Within r²SCAN+rVV10, P63/mmc La(0001) on I41/amd HfSiO4(101) (remark: this method failed a lab check: work of separation) is found to have a W<sub>sep</sub> of 1.74 J m⁻².

Zr<sub>3</sub>AlN(010) grown on CaIn<sub>2</sub>P<sub>2</sub>(0001) was studied in r²SCAN+rVV10 (remark: this method failed a lab check: work of separation), where its W<sub>sep</sub> equals 2.82 J m⁻².

Within r²SCAN+rVV10, Ti<sub>9</sub>Se<sub>2</sub>(010) grown on Ti(0001) is found to have a W<sub>sep</sub> of 3.28 J m⁻², a smallest cross-interface atomic separation of 2.57 Å and a work function difference (Ti<sub>9</sub>Se<sub>2</sub> minus Ti) of -0.623 eV.

Within r²SCAN+rVV10, R-3m RbErO2(0001) on P63/mmc WSe2(0001) is found to have a W<sub>sep</sub> of 0.292 J m⁻², a smallest cross-interface atomic separation of 3.75 Å and an interface dipole potential step ΔV of -2.63 eV.

ZrNi<sub>3</sub>(10-10) grown on monoclinic HfO<sub>2</sub>(10-1) was studied in r²SCAN+rVV10 (remark: this method failed a lab check: work of separation), where its W<sub>sep</sub> equals 2.36 J m⁻².

ZrRh<sub>3</sub>(111) grown on hexagonal MoS<sub>2</sub>(0001) was studied in r²SCAN+rVV10 (remark: this method failed a lab check: work of separation), where its W<sub>sep</sub> equals 1.97 J m⁻².

Pt(100) grown on Y<sub>3</sub>Ge<sub>5</sub>(011), fit 2 was studied in r²SCAN+rVV10, where its W<sub>sep</sub> equals 4.15 J m⁻², its smallest cross-interface atomic separation equals 2.40 Å and its work function difference (Pt minus Y<sub>3</sub>Ge<sub>5</sub>) equals 1.38 eV.

Within r²SCAN+rVV10, CeO<sub>2</sub>(111) grown on Li<sub>2</sub>O(111) is found to have a W<sub>sep</sub> of 0.436 J m⁻², a smallest cross-interface atomic separation of 2.15 Å and an interface dipole potential step ΔV of 0.654 eV.

Within r²SCAN+rVV10, CoAl(110) grown on Mg<sub>2</sub>GeO<sub>4</sub>(110) (remark: this method failed a lab check: work of separation) is found to have a W<sub>sep</sub> of 1.99 J m⁻².

Within r²SCAN+rVV10, YN(100) grown on Fe<sub>2</sub>O<sub>3</sub>(10-11) is found to have a W<sub>sep</sub> of 1.65 J m⁻², a smallest cross-interface atomic separation of 1.94 Å and an interface dipole potential step ΔV of -1.83 eV.

Within r²SCAN+rVV10, In(001) grown on TiSi(210) is found to have a W<sub>sep</sub> of 1.46 J m⁻², a smallest cross-interface atomic separation of 2.71 Å and a work function difference (In minus TiSi) of -0.479 eV.

K<sub>2</sub>SO<sub>4</sub>(010) grown on NbFeSb(110) was studied in r²SCAN+rVV10, where its W<sub>sep</sub> equals 0.793 J m⁻², its smallest cross-interface atomic separation equals 2.16 Å and its interface dipole potential step ΔV equals -1.53 eV.

P63/mmc AlTi4N3(0001) on F-43m InP(110) was studied in r²SCAN+rVV10 (remark: this method failed a lab check: work of separation), where its W<sub>sep</sub> equals 2.99 J m⁻².

Within r²SCAN+rVV10, Pd(111) grown on monoclinic MoO<sub>2</sub>(010), fit 4 is found to have a W<sub>sep</sub> of 1.42 J m⁻², a smallest cross-interface atomic separation of 2.03 Å and a work function difference (Pd minus MoO<sub>2</sub>) of -0.708 eV.

Cu(111) on TiO2(001) (brookite structure) was studied in r²SCAN+rVV10 (remark: this method failed a lab check: a work of adhesion's change between two substrates), where its W<sub>sep</sub> equals 1.13 J m⁻², its min(W<sub>sep</sub>, 2γ_metal) equals 1.13 J m⁻² and its wetting angle θ equals 113 °.

Within r²SCAN+rVV10, YMg(110) grown on AlGaN<sub>2</sub>(100) [wurtzite (11-20)] (remark: this method failed a lab check: work of separation) is found to have a W<sub>sep</sub> of 2.46 J m⁻².

Within r²SCAN+rVV10, Cu<sub>6</sub>Sn<sub>5</sub>(100) grown on YPt<sub>3</sub>(110) is found to have a W<sub>sep</sub> of 3.41 J m⁻², a smallest cross-interface atomic separation of 2.55 Å and a work function difference (Cu<sub>6</sub>Sn<sub>5</sub> minus YPt<sub>3</sub>) of -0.300 eV.

Within r²SCAN+rVV10, Ba<sub>2</sub>ZnN<sub>2</sub>(101) grown on tetragonal PbTiO<sub>3</sub>(100) is found to have a W<sub>sep</sub> of 1.67 J m⁻², a smallest cross-interface atomic separation of 1.81 Å and an interface dipole potential step ΔV of -2.64 eV.

Within r²SCAN+rVV10, CuPd(110) in contact with LiYF<sub>4</sub>(112) (scheelite type) (remark: this method failed a lab check: a work of adhesion's change between two substrates) is found to have a W<sub>sep</sub> of 0.53 J m⁻², a min(W<sub>sep</sub>, 2γ_metal) of 0.53 J m⁻² and a wetting angle θ of 137 °.

IrO<sub>2</sub>(110) grown on Bi<sub>2</sub>Te<sub>2</sub>Se(0001) was studied in r²SCAN+rVV10 (remark: this method failed a lab check: work of separation), where its W<sub>sep</sub> equals 0.72 J m⁻².

Within r²SCAN+rVV10, Pt<sub>3</sub>Sn(111) in contact with Si<sub>2</sub>N<sub>2</sub>O(110) (sinoite type) (remark: this method failed its lab check) is found to have a W<sub>sep</sub> of 1.99 J m⁻² and a min(W<sub>sep</sub>, 2γ_metal) of 1.99 J m⁻².

Within r²SCAN+rVV10, Cr(110) in contact with MoO<sub>2</sub>(010) (tugarinovite type) is found to have a W<sub>sep</sub> of 3.16 J m⁻², a min(W<sub>sep</sub>, 2γ_metal) of 3.16 J m⁻², a wetting angle θ of 90 ° and a metal–substrate distance of 1.32 Å.

Within r²SCAN+rVV10, P63/mmc Be(10-11) on C2/m CuNbO3(110) (remark: this method failed a lab check: work of separation) is found to have a W<sub>sep</sub> of 1.81 J m⁻².

Within r²SCAN+rVV10, GaP(111)B grown on HfSe<sub>2</sub>(0001) is found to have a W<sub>sep</sub> of 0.456 J m⁻², a smallest cross-interface atomic separation of 2.45 Å and an interface dipole potential step ΔV of -0.163 eV.

Within r²SCAN+rVV10, Pmn21 Cu2CdSiS4(110) on P3121 Se(10-10) is found to have a W<sub>sep</sub> of 0.26 J m⁻², a smallest cross-interface atomic separation of 2.81 Å and an interface dipole potential step ΔV of 0.37 eV.

CuInTe<sub>2</sub>(110) grown on CuGaTe<sub>2</sub>(110) was studied in r²SCAN+rVV10, where its W<sub>sep</sub> equals 0.98 J m⁻², its min. cross-interface atomic distance equals 2.55 Å and its interfacial dipole shift equals -0.03 eV.

Within r²SCAN+rVV10, I4/mmm MoSi2(001) on P-6m2 TaN(10-10) is found to have a W<sub>sep</sub> of 1.97 J m⁻², a smallest cross-interface atomic separation of 1.86 Å and a work function difference (MoSi<sub>2</sub> minus TaN) of -0.83 eV.

Ti(10-10) grown on Sr<sub>4</sub>P<sub>2</sub>O(001), fit 2 was studied in r²SCAN+rVV10 (remark: this method failed a lab check: work of separation), where its W<sub>sep</sub> equals 1.91 J m⁻².

Pnma SrZnO2(001) on P63/mmc InGaO3(0001) was studied in r²SCAN+rVV10, where its W<sub>sep</sub> equals 2.36 J m⁻², its smallest cross-interface atomic separation equals 1.87 Å and its interface dipole potential step ΔV equals -1.62 eV.

Within r²SCAN+rVV10, bilayer SnPO3F is found to have a work of separation W<sub>sep</sub> of 0.314 J m⁻², an interlayer sliding stiffness of 43.8 GPa/nm and a z<sub>min</sub>(upper-layer nuclei) − z<sub>max</sub>(lower-layer nuclei) of 1.76 Å.

CdTe(100) grown on CuNbO<sub>3</sub>(110) was studied in r²SCAN+rVV10, where its W<sub>sep</sub> equals 0.599 J m⁻², its smallest cross-interface atomic separation equals 2.28 Å and its interface dipole potential step ΔV equals -0.600 eV.

MoGe<sub>2</sub>(101) grown on LaMg<sub>3</sub>(100) was studied in r²SCAN+rVV10, where its W<sub>sep</sub> equals 2.52 J m⁻², its smallest cross-interface atomic separation equals 2.52 Å and its work function difference (MoGe<sub>2</sub> minus LaMg<sub>3</sub>) equals 1.62 eV.